DFT results

SnMn$_{2}$W [#225] was studied in DFT-PBE, where its cell volume (16 atoms) equals 226.4 Å³. WTa$_{2}$ZrC$_{4}$ [#119] was studied in DFT-PBEsol, where its conventional cell volume (16 atoms) equals 177.6 Å³. Within SevenNet-l3i5 (machine-learned potential), NiMnBaSbAs [#20] is found to have a conventional cell volume of 457.5 Å³ and a number of formula units Z of 4. NiK$_{2}$Br$_{6}$ [#186] was studied in r²SCAN+rVV10, where its unit-cell volume (18 atoms) equals 504.4 Å³. ScNb2Al [P4/mmm] was studied in DFT-HSE06, where its unit-cell volume (4 atoms) equals 73.27 Å³ and its volume per atom equals 18.32 Å³. Within DFT-PBEsol, RhFe$_{2}$Cr [#139] (remark: doubtful) is found to have a cell volume (8 atoms) of 94.45 Å³. Within DFT-HSE06, Al2GeSe [I-42d] is found to have a unit cell volume (Z = 4) of 380.3 Å³. Al$_{6}$AuAg$_{7}$ [#38] was studied in DFT-PBEsol, where its cell volume V equals 450.6 Å³ and its number of formula units Z equals 2. RbHgAs [P63/mmc] was studied in DFT-r2SCAN, where its volume of the conventional unit cell (Z = 2) equals 193.9 Å³ and its volume per atom equals 32.32 Å³. Within DFT-r2SCAN, Be4Te3Se [Amm2] is found to have a unit cell volume of 356.2 Å³ and a number of atoms in the cell of 16. Within DFT-r2SCAN, Al$_{3}$RuFe$_{2}$ [#123] is found to have a volume of the conventional unit cell of 76.74 Å³, a number of formula units Z of 1 and a volume per atom of 12.79 Å³. Within optPBE-vdW, TaRh2 [Cmcm] is found to have a cell volume (12 atoms) of 185.8 Å³ and a volume per atom of 15.49 Å³. Within DFT-HSE06, CdSe [#152] (remark: doubtful) is found to have a cell volume V (6 atoms) of 154.1 Å³. Within DFT-PBEsol, Sr2ZrTiO6 [Amm2] is found to have a unit cell volume (20 atoms) of 262.9 Å³. Within DFT-HSE06, Hg$_{3}$Mg$_{4}$S$_{6}$Se [#160] is found to have a volume of the conventional unit cell (hexagonal axes, Z = 3) of 1032 Å³. Within DFT-PBE, huntite-type Ga$_{3}$YB$_{4}$O$_{12}$ is found to have a unit cell volume (hexagonal axes) of 596.2 Å³ and a number of formula units Z of 3.